DFT results

CaAu6In (Amm2); DFT (r2SCAN); Vzz at the Ca nucleus -0.79 ×10²¹ V/m²; asymmetry parameter η of the Ca EFG tensor 0.10; Ca quadrupolar coupling constant CQ (absolute value) 0.776 MHz; position of the highest-frequency peak in the calcium NQR spectrum 0.166 MHz; Vzz at the In nucleus 6.90 ×10²¹ V/m²; asymmetry parameter η of the In EFG tensor 0.78
orthorhombic NiYCa (No. 63); DFT (r2SCAN); ε2^inter(3 eV) 6.9; ε2^inter(5 eV) 3.5
CuAl2-type NiTa2; r²SCAN+rVV10; total magnetic moment per atom 0.00 μB per atom
Ni7Al3 (C2/m), (010) surface, 5.4 Å film; optPBE-vdW (remark: doubtful: it includes the strain energy of another functional's geometry); surface energy 2.06 J/m²
monoclinic NpMnNa2Se4 (No. 10); r²SCAN shifted to the HSE06 gap; calculated optical absorption onset relative to Eg 0.15 eV; direct optical absorption onset E_onset at 10 μm⁻¹ 2.09 eV; α_dir(589 nm) 11 per μm; ideal solar conversion efficiency of a 0.5 micron thick PV cell without phonon-assisted absorption 25.2 %
bcc V(100) grown on monoclinic ZrSe3(001); r²SCAN+rVV10 (remark: this method failed a lab check: work of separation); separation work 3.16 J/m²
orthorhombic calcium hafnium sulfide (CaHfS3) (No. 62); DFT (r2SCAN); non-SOC r2SCAN band gap 1.83 eV
tetragonal ZnFeZr4 (No. 124); DFT (r2SCAN); largest local spin moment inside an integration sphere 2.13 Bohr magnetons
NaTl2PS4 (I-42m); r²SCAN+rVV10; energy above the convex hull 30 meV atom⁻¹; atomisation energy per atom 3.38 eV/atom; density 4.96 g/cm^3; formation enthalpy with spin-orbit coupling -0.627 eV/atom
La3AsP2 (I4/mmm); r²SCAN+rVV10; volume-specific absorption cross-section σ_abs/V of a small sphere in H₂O (400–700 nm) 10 μm²/μm³; volume-specific absorption cross-section σ_abs/V of a small sphere in H₂O (700–1350 nm) 4.7 μm²/μm³
trigonal LiCsTeBr6 (No. 149); hybrid DFT (HSE06); calculated band gap 3.31 eV
tetragonal MoHfSi4 (No. 123), (1 1 0) surface plane, 6.8 Å thick film; hybrid DFT (HSE06) (remark: doubtful: it includes the strain energy of another functional's geometry); surface energy 1.98 J/m²
tetragonal Bi2DyO4Cl (No. 123); DFT (r2SCAN); static relative permittivity 24.2
Co8Pd (I4/mmm), double counting: fixed, bands: r2scan, kelvin: 600; r²SCAN+DMFT at 600 K with a fixed double counting; magnetic-ion contribution to the states at the poorer edge of the DMFT gap (0 if there is no gap or a wide band sets it) 0.00 %
monoclinic VInMgO4 (No. 12); r²SCAN+U; energy above the convex hull 62 meV atom⁻¹; density 5.11 g/cm^3
tetragonal PdCaF4 (No. 140); hybrid DFT (HSE06); calculated band gap 3.43 eV
Rb2K2ZnBi2 (R-3m); r²SCAN+rVV10 shifted to the HSE06 gap; calculated optical absorption onset relative to Eg 0.60 eV; direct optical absorption onset E_onset at 10 μm⁻¹ 2.25 eV; α_dir(589 nm) 7.2 per μm; ideal solar conversion efficiency of a 0.5 micron thick PV cell without phonon-assisted absorption 18.1 %
amorphous La–O (40 at.% La and 60 at.% O), Ga dopant on a La site, mean value for the sites sampled; hybrid DFT (HSE06) (remark: this method failed its lab check; a learned potential made the glass); (0/1−) charge transition level above the VBM 4.14 eV; (0/1−) charge transition level below the CBM 0.64 eV; (1−/2−) charge transition level above the VBM 3.01 eV; (1−/2−) charge transition level below the CBM 1.77 eV; (0/2−) charge transition level above the VBM 3.57 eV; (0/2−) charge transition level below the CBM 1.20 eV
orthorhombic InMg2Ca5 (No. 55); DFT (r2SCAN); ε2^inter(0.5 eV) 93; ε2^inter(0.75 eV) 56; ε2^inter(1 eV) 34; ε2^inter(1.25 eV) 18; ε2^inter(1.5 eV) 12; ε2^inter(2 eV) 7.7
chalcopyrite BeGeAs2, free carriers (electrons); r²SCAN with spin–orbit coupling (remark: The undoped crystal's own electrons and holes change the coefficient by 10 μV/K or more up to 10¹⁸ per cm³ at 900 K, and the second set's often at heavier doping and lower temperature too. Those values hang on the gap, and on giving electrons and holes the same relaxation time. r2SCAN usually makes a gap too narrow. HSE06 gives these bands a gap of 1.19 eV); thermopower S with 1e+18 carriers/cm³ at 300 K -417 uV/K; thermopower S with 1e+19 carriers/cm³ at 300 K -227 uV/K; thermopower S with 1e+20 carriers/cm³ at 300 K -85 uV/K; thermopower S with 1e+21 carriers/cm³ at 300 K -45 uV/K
trigonal Zn3HgSe2Te2 (No. 156), +1.5% uniaxial deformation along [11-20]; Stillinger-Weber (force field); volume 26.7 Å^3/atom
C18H12Br2O2 (P21); r²SCAN+rVV10; E_f -0.07 eV/atom
rhombohedral Sn2O (No. 166); DFT (r2SCAN); calculated band gap 0.00 eV
orthorhombic Sn3Fe2Mn (No. 65); DFT (r2SCAN); unit cell dimension a 5.341 angstrom; unit-cell edge length b 9.332 angstrom; c 4.528 angstrom; density 7.693 g/cm^3; mean nearest-neighbour distance 2.692 angstrom